| crystal | symmetry | method | result |
|---|---|---|---|
| Ni8Y3La | R3m | r²SCAN | stiffness matrix element C11 191 GPa; stiffness matrix element C12 92.7 GPa; stiffness matrix element C13 87.3 GPa; stiffness matrix element C33 194 GPa; stiffness matrix element C44 41.7 GPa; stiffness matrix element C14 -8.7 GPa |
| ZnAg6Sb | P4/mmm | r²SCAN | stiffness matrix element C11 134 GPa; stiffness matrix element C12 67.6 GPa; stiffness matrix element C13 82.7 GPa; stiffness matrix element C33 106 GPa; stiffness matrix element C44 31.3 GPa; stiffness matrix element C66 4.4 GPa |
| Cu2Pt5Fe | I4/mmm | r²SCAN | stiffness matrix element C11 319 GPa; stiffness matrix element C12 183 GPa; stiffness matrix element C13 197 GPa; stiffness matrix element C33 281 GPa; stiffness matrix element C44 117 GPa; stiffness matrix element C66 99.8 GPa |
| Mo2Ni6Rh | C2/m | r²SCAN | stiffness matrix element C44 138 GPa; stiffness matrix element C55 91.0 GPa; stiffness matrix element C66 142 GPa; stiffness matrix element C15 38.2 GPa; stiffness matrix element C25 5.8 GPa; stiffness matrix element C35 -42.1 GPa |
| GaSr2GeP | P21/m | r²SCAN+rVV10 | stiffness matrix element C44 25.2 GPa; stiffness matrix element C55 17.0 GPa; stiffness matrix element C66 24.0 GPa; stiffness matrix element C15 4.7 GPa; stiffness matrix element C25 -0.9 GPa; stiffness matrix element C35 3.6 GPa |
| AlNi2Gd2 | Immm | r²SCAN | stiffness matrix element C11 148 GPa; stiffness matrix element C12 64.0 GPa; stiffness matrix element C13 83.8 GPa; stiffness matrix element C22 153 GPa; stiffness matrix element C23 52.7 GPa; stiffness matrix element C33 125 GPa |
| C18H12F4 | P-1 | r²SCAN+rVV10 | stiffness matrix element C24 9.8 GPa; stiffness matrix element C25 -4.4 GPa; stiffness matrix element C26 -9.1 GPa; stiffness matrix element C34 -0.9 GPa; stiffness matrix element C35 -1.4 GPa; stiffness matrix element C36 -2.6 GPa |
| Nb2RhTe4 | C2/m | r²SCAN | stiffness matrix element C11 142 GPa; stiffness matrix element C12 53.4 GPa; stiffness matrix element C13 43.0 GPa; stiffness matrix element C22 139 GPa; stiffness matrix element C23 59.3 GPa; stiffness matrix element C33 173 GPa |
| Ir2HfSc2 | P-3m1 | r²SCAN | stiffness matrix element C11 225 GPa; stiffness matrix element C12 110 GPa; stiffness matrix element C13 113 GPa; stiffness matrix element C33 176 GPa; stiffness matrix element C44 71.3 GPa; stiffness matrix element C14 -18.2 GPa |
| calcium aluminum silicon nitride (CaAlSiN3) | P21 | r²SCAN | stiffness matrix element C46 -8.7 GPa |
| Al6Cu5Rh | Cmmm | r²SCAN | stiffness matrix element C44 117 GPa; stiffness matrix element C55 116 GPa; stiffness matrix element C66 26.5 GPa |
| Ag3Zn2Ga3 | P-1 | r²SCAN | stiffness matrix element C45 10.8 GPa; stiffness matrix element C46 -4.1 GPa; stiffness matrix element C56 -7.0 GPa |
| digold trioxide (Au2O3) | Fdd2 | r²SCAN | stiffness matrix element C44 48.3 GPa; stiffness matrix element C55 36.9 GPa; stiffness matrix element C66 66.4 GPa |
| Zr4YO9 | P1 | r²SCAN | stiffness matrix element C45 -1.5 GPa; stiffness matrix element C46 9.3 GPa; stiffness matrix element C56 -8.5 GPa |
| In4SnS8 | R3m | r²SCAN | stiffness matrix element C11 92.7 GPa; stiffness matrix element C12 39.9 GPa; stiffness matrix element C13 33.0 GPa; stiffness matrix element C33 106 GPa; stiffness matrix element C44 19.7 GPa; stiffness matrix element C14 11.2 GPa |
| YCu3Au2 | P6/mmm | r²SCAN | stiffness matrix element C11 192 GPa; stiffness matrix element C12 95.4 GPa; stiffness matrix element C13 92.2 GPa; stiffness matrix element C33 224 GPa; stiffness matrix element C44 38.8 GPa |
| RhMnNi2O6 | R3 | r²SCAN+U | stiffness matrix element C15 11.4 GPa |
| PdRhLaCa | Amm2 | r²SCAN | stiffness matrix element C44 23.4 GPa; stiffness matrix element C55 29.6 GPa; stiffness matrix element C66 25.4 GPa |
| Co2Zr8C | C2/m | r²SCAN | stiffness matrix element C44 50.3 GPa; stiffness matrix element C55 51.1 GPa; stiffness matrix element C66 49.9 GPa; stiffness matrix element C15 -6.3 GPa; stiffness matrix element C25 -14.8 GPa; stiffness matrix element C35 6.1 GPa |
| IrNb2Si2 | C2/m | r²SCAN | stiffness matrix element C44 138 GPa; stiffness matrix element C55 104 GPa; stiffness matrix element C66 115 GPa; stiffness matrix element C15 27.9 GPa; stiffness matrix element C25 -2.4 GPa; stiffness matrix element C35 2.5 GPa |
| Al2AuZr2 | C2/m | r²SCAN | stiffness matrix element C44 85.1 GPa; stiffness matrix element C55 60.1 GPa; stiffness matrix element C66 71.4 GPa; stiffness matrix element C15 2.2 GPa; stiffness matrix element C25 2.3 GPa; stiffness matrix element C35 7.1 GPa |
| PrSF | P4/nmm | r²SCAN | stiffness matrix element C11 175 GPa; stiffness matrix element C12 67.2 GPa; stiffness matrix element C13 76.6 GPa; stiffness matrix element C33 151 GPa; stiffness matrix element C44 53.2 GPa; stiffness matrix element C66 66.2 GPa |
| VRhPt | Cmcm | r²SCAN | stiffness matrix element C11 442 GPa; stiffness matrix element C12 182 GPa; stiffness matrix element C13 176 GPa; stiffness matrix element C22 443 GPa; stiffness matrix element C23 189 GPa; stiffness matrix element C33 434 GPa |
| SnZr5 | Cmmm | r²SCAN | stiffness matrix element C11 131 GPa; stiffness matrix element C12 70.5 GPa; stiffness matrix element C13 98.8 GPa; stiffness matrix element C22 136 GPa; stiffness matrix element C23 74.0 GPa; stiffness matrix element C33 132 GPa |